According to DFT (r2SCAN), BaCaO3Zn (Cmcm) has an electrons per atom (filled shells, Ba 5p) of 5.9, a band centre from the valence band top (filled shells, Ba 5p) of -11.14 eV, an electrons per atom (filled shells, Zn 3d) of 9.9, a band centre from the valence band top (filled shells, Zn 3d) of -5.15 eV, an electrons per atom (filled shells, O 2p) of 5.4 and a band centre from the valence band top (filled shells, O 2p) of -1.43 eV.

According to DFT (r2SCAN), AuRhSe3Sn (Cmcm) has an electrons per atom (filled shells, Sn 5p) of 2.1, an electrons per atom (filled shells, Se 4p) of 4.4 and a band centre from the Fermi level (filled shells, Se 4p) of -3.58 eV.

At the DFT (r2SCAN) level, LiMg2AtO6 (R3) shows an electrons per atom (filled shells, At 6p) of 1.5, a band centre from the valence band top (filled shells, At 6p) of -5.05 eV, an electrons per atom (filled shells, O 2p) of 5.1 and a band centre from the valence band top (filled shells, O 2p) of -1.66 eV.

According to DFT (r2SCAN), SrPbF4 (P4/mmm) has an electrons per atom (filled shells, Pb 6s) of 1.9, a band centre from the valence band top (filled shells, Pb 6s) of -4.30 eV, an electrons per atom (filled shells, Pb 6p) of 0.7, a band centre from the valence band top (filled shells, Pb 6p) of -3.28 eV, an electrons per atom (filled shells, F 2p) of 5.7 and a band centre from the valence band top (filled shells, F 2p) of -2.48 eV.

According to r2SCAN+rVV10, K2AgPS4 (P-1) has an electrons per atom (filled shells, K 3p) of 6.0, a band centre from the valence band top (filled shells, K 3p) of -13.31 eV, an electrons per atom (filled shells, Ag 4d) of 9.8, a band centre from the valence band top (filled shells, Ag 4d) of -3.00 eV, an electrons per atom (filled shells, P 3p) of 2.8 and an electrons per atom (filled shells, S 3p) of 4.8.

At the r2SCAN+rVV10 level, BiRb3Se8U3 (R-3m) shows an electrons per atom (filled shells, Rb 4p) of 6.0, a band centre from the Fermi level (filled shells, Rb 4p) of -12.18 eV, an electrons per atom (filled shells, Bi 6s) of 2.0, a band centre from the Fermi level (filled shells, Bi 6s) of -11.30 eV, an electrons per atom (filled shells, Bi 6p) of 2.2 and an electrons per atom (filled shells, U 6d) of 2.1.

According to r2SCAN+rVV10, C12H18MoN6O3 (R-3) has an electrons per atom (filled shells, N 2p) of 3.3, a band centre from the valence band top (filled shells, N 2p) of -4.55 eV, an electrons per atom (filled shells, H 1s) of 0.7 and a band centre from the valence band top (filled shells, H 1s) of -5.78 eV.

According to DFT (r2SCAN), GeScTi (I4/mmm) has an electrons per atom (filled shells, Ge 4p) of 3.4 and a band centre from the Fermi level (filled shells, Ge 4p) of -2.59 eV.